Calculated properties

## SnZrSrBaO6 (Pmmm, No. 47)
LDA results
unit cell volume: 137.5 Å³
number of formula units Z: 1